Simulation summary

According to rev-vdW-DF2, α-NaOH has an area-normalized exfoliation energy of 14.2 meV/Å².
According to vdW-DF-cx, Sr₂PaN₂ (#164) has an area-normalized exfoliation energy of 72.0 meV/Å².
At the r²SCAN+rVV10 level, BC₈N (#6) shows an area-normalized exfoliation energy of 22.5 meV/Å², a depth of the highest occupied state below the vacuum level in an isolated layer of 4.13 eV, an areal magnetization of an isolated monolayer of 0 μB per nm², a theoretical band gap shift of the free-standing single layer relative to the bulk of 0.00 eV and a vacuum level difference across the freestanding monolayer of 0.00 eV.
According to r²SCAN+D4, Zn₂SeCl₂ (#119) has an area-normalized exfoliation energy of 10.9 meV/Å².
According to r²SCAN+rVV10, AlSBr (#156) has an area-normalized exfoliation energy of 14.4 meV/Å².
At the r²SCAN+D4 level, Bi2Ge2PoTe4 (P3m1) shows an area-normalized exfoliation energy of 20.8 meV/Å².
According to r²SCAN+D4, AuOBr (#67) has an area-normalized exfoliation energy of 8.8 meV/Å² and an E_vac − E_CBM of the isolated layer of 6.17 eV.
At the r²SCAN+rVV10 level, PtTeSe (#12) shows an area-normalized exfoliation energy of 24.0 meV/Å².